| compound | symmetry | functional | result |
|---|---|---|---|
| Ra2InRuO6 | Fm-3m, no. 225 | DFT-r2SCAN | cell volume (40 atoms) 574.4 Å³ |
| Ti4NiPt3Ge4 | P-43m, no. 215 | DFT-r2SCAN | volume of the conventional unit cell (12 atoms) 202.7 Å³ |
| LiPdGa | F-43m, no. 216 | DFT-r2SCAN | volume of the unit cell 203.3 Å³; number of atoms in the cell 12 |
| BaHgSe2 | Pmc2_1, no. 26 | revPBE | volume of the unit cell 540.3 Å³; number of atoms in the cell 16 |
| Mn6Co5Al | Cmmm, no. 65 | DFT-r2SCAN | cell volume V (Z = 2) 289.2 Å³; volume per atom 12.05 Å³ |
| Hg3AsS4Cl | P6_3mc, no. 186 | LAK | cell volume V 474.3 Å³; number of atoms in the cell 18; volume per atom 26.35 Å³ |
| LaInS2 | R3m, no. 160 | DFT-HSE06 | unit cell volume (hexagonal axes) 353.6 Å³; number of atoms in the cell 12 |
| KNi2S2 | I4/mmm | DFT-r2SCAN | unit cell volume (10 atoms) 180.5 Å³ |
| MnRhPdGa | F-43m, no. 216 | PET-OMat-S (machine-learned potential) | unit cell volume (16 atoms) 230.2 Å³ |
| Ca3Pd5In6 | Pmmn | DFT-r2SCAN | unit cell volume (28 atoms) 601.4 Å³; volume per atom 21.48 Å³ |
| Y10CdAg | Cmmm, no. 65 | PET-MAD-S 1.6 (machine-learned potential) | unit cell volume 733.5 Å³; number of formula units Z 2 |
| ScOCl | P4/nmm, no. 129 | rev-vdW-DF2 | unit-cell volume (6 atoms) 96.72 Å³ |